Simulation summary

Calculations on Ra2Cu2CmNbO8 (P4/mmm) with r²SCAN+U yield a hull distance of 18 meV atom⁻¹, a crystallographic density Dx of 8.93 g/cm^3, a total magnetic moment of 0.00 μB per formula unit and a formation enthalpy with spin-orbit coupling of -2.568 eV atom⁻¹.
With r²SCAN+rVV10, we obtain for a neutral S vacancy in Cd2SeS (I-42d) (at the S-rich extreme) a defect formation energy (no ionic relaxation) of 3.73 eV and a total moment difference (final − initial) of 0.0 μ_B.